Computed values

compound & symmetry & functional & electrons per atom (filled shells, Al 3p) & electrons per atom (filled shells, Se 4p) & band centre from the valence band top (filled shells, Se 4p) [eV] \\
\hline
BiIn$_2$AlSe$_6$ & C2/c, no. 15 & r2SCAN+rVV10 & 1.7 & 4.5 & -2.18 \\